Hf3ZrZn2In2 (I4mm, No. 107) by r2SCAN meta-GGA => conventional cell volume (16 atoms) 314.4 Å³
Ba2MgN6Ge6O6 (R-3, No. 148) by HSE06 hybrid DFT => conventional cell volume (hexagonal axes) 964.2 Å³, number of atoms in the cell 63
SiGeN2 (Pmn21, No. 31) by HSE06 hybrid DFT => conventional cell volume 108.2 Å³, number of formula units Z 2
Ta4Ir3Pd (P4/mmm) by r2SCAN meta-GGA => conventional cell volume (8 atoms) 127.0 Å³, volume per atom 15.87 Å³
Ga6PNSb4 (C222) by r2SCAN meta-GGA => conventional cell volume (24 atoms) 570.1 Å³
Y3CoAg2 (P4/mmm, No. 123) by DFT (PBEsol) => conventional cell volume (Z = 1) 127.3 Å³
NaBaPbNbO6 (F-43m, No. 216) by HSE06 hybrid DFT => conventional cell volume (40 atoms) 554.4 Å³, volume per atom 13.86 Å³
Sc2Se (Pnma, No. 62) by r2SCAN meta-GGA => conventional cell volume 245.8 Å³, number of formula units Z 4
Sr3MgIn (Cmcm, No. 63) by r2SCAN+rVV10 => conventional cell volume (Z = 4) 762.6 Å³
NbP2 (C2/m, No. 12) by HSE03 => conventional cell volume (Z = 4) 189.2 Å³
Hf2CN (R-3m, No. 166) by DFT-LDA => conventional cell volume (hexagonal axes) 139.1 Å³, number of formula units Z 3
AsOCl3 (Pnma, No. 62) by r2SCAN+D4 => conventional cell volume 510.0 Å³, number of atoms in the cell 20, volume per atom 25.50 Å³
Rb2WO4 (C2/m, No. 12) by r2SCAN meta-GGA => conventional cell volume (Z = 4) 572.3 Å³
Rb5AuI4 (I4/mmm, No. 139) by r2SCAN meta-GGA => conventional cell volume (Z = 2) 984.5 Å³
Ti4Be3Si3 (Amm2, No. 38) by r2SCAN meta-GGA => conventional cell volume (20 atoms) 264.2 Å³
AgBTe2 (C2/m) by r2SCAN meta-GGA => conventional cell volume (16 atoms) 398.5 Å³